DFT results

Compound, Symmetry, Functional, Remark, Result
orthorhombic Y3CBi, Cmcm, r2SCAN, -, volume of the conventional unit cell (20 atoms) 486.8 Å³; volume per atom 24.34 Å³
L21 VFe2Al, -, WC, -, volume of the conventional unit cell (Z = 4) 180.8 Å³
Sr4Cd, Pm-3m, HSE06, -, volume of the conventional unit cell 274.6 Å³; number of formula units Z 1
zinc-blende ZnSe, F-43m, PET-MAD-S 1.6 (machine-learned potential), -, volume of the conventional unit cell (Z = 4) 181.9 Å³
tetragonal TiAu4, I4/m, SevenNet-0 (machine-learned potential), -, volume of the conventional unit cell 174.9 Å³; number of formula units Z 2
TiNi2Au, Fm-3m, PBE, -, volume of the conventional unit cell (16 atoms) 218.7 Å³
trigonal Ba3ZrSn2O9, P-3m1, r2SCAN, -, volume of the conventional unit cell (15 atoms) 215.1 Å³
monoclinic ZrTa2C3, P21/m, PBEsol, -, volume of the conventional unit cell (12 atoms) 137.5 Å³; volume per atom 11.45 Å³
K3CuO2, Ibam, PBEsol, -, volume of the conventional unit cell 470.1 Å³; number of atoms in the cell 24
orthorhombic YZn2Ga2, Fmmm, r2SCAN, -, volume of the conventional unit cell (Z = 4) 357.9 Å³
AuZn, P213, r2SCAN, -, volume of the conventional unit cell 127.0 Å³; number of formula units Z 4; volume per atom 15.87 Å³
orthorhombic Nb4CN3, Cmmm, PBE, -, volume of the conventional unit cell (Z = 2) 177.0 Å³
In2Al2SeS3, C2/m, PBEsol, -, volume of the conventional unit cell 826.2 Å³; number of atoms in the cell 32
tetragonal Ti8CoAu3, P4/mmm, r2SCAN, -, volume of the conventional unit cell (Z = 1) 196.1 Å³
tetragonal MgC2, I4/mmm, PBEsol, -, volume of the conventional unit cell (Z = 2) 71.93 Å³
orthorhombic SiGe, Fmmm, GFN1-xTB (tight binding), -, volume of the conventional unit cell (16 atoms) 387.0 Å³; volume per atom 24.19 Å³
orthorhombic MnFeCo3Ni3, Pmmm, LDA, -, volume of the conventional unit cell 80.46 Å³; number of formula units Z 1
tetragonal scheelite BiVO4, -, r2SCAN+D4, -, volume of the conventional unit cell 302.4 Å³; number of atoms in the cell 24
tetragonal AgCu2PS4, I-4, r2SCAN, -, volume of the conventional unit cell 297.0 Å³; number of atoms in the cell 16
rhombohedral ScLaO3, R3c, vdW-DF-C09, doubtful, "volume of the conventional unit cell (hexagonal axes, Z = 6) 392.6 Å³; volume per atom 13.09 Å³"
monoclinic K2BaSrAs2, P21/m, r2SCAN+rVV10, -, volume of the conventional unit cell (12 atoms) 417.4 Å³
orthorhombic Zr2TiPt3GeSi2, Imm2, PBEsol, -, volume of the conventional unit cell 327.0 Å³; number of atoms in the cell 18; volume per atom 18.17 Å³
Cd2OS, I-42d, r2SCAN, -, volume of the conventional unit cell (16 atoms) 327.2 Å³
VO2(B), C2/m, PET-OMat-S (machine-learned potential), -, volume of the conventional unit cell (24 atoms) 288.4 Å³